Crystal, Functional, log₁₀(tf/h)
"Cu–Ti alloy (Ti content: 0.072%, crystallite size: 120 nm, grain boundary type: Σ5(100) twist)", "PBE activation and segregation energies in a Korhonen-type stress, solute and void model", 2.34